Formula; Functional; Remark; Vibrational contribution to the entropy at 300 K [k_B per atom]; Zero-point vibrational energy (ZPVE) [meV atom⁻¹]
a-Se63As32In5; r²SCAN+rVV10; a learned potential made the glass; 5.09; 25.4